{"compound": "Ti2AlC", "space_group": "#166", "method": "SOGGA11", "ΔH_f [eV atom⁻¹]": -0.8}
{"compound": "Lu2Zr2Ag", "space_group": "#139", "method": "BEEF-vdW", "ΔH_f [eV atom⁻¹]": -0.1}
{"compound": "Gd3AuO6", "space_group": "#2", "method": "DFT-r2SCAN", "ΔH_f [eV atom⁻¹]": -2.9}
{"compound": "HfNiAu", "space_group": "#107", "method": "DFT-r2SCAN", "ΔH_f [eV atom⁻¹]": -0.6}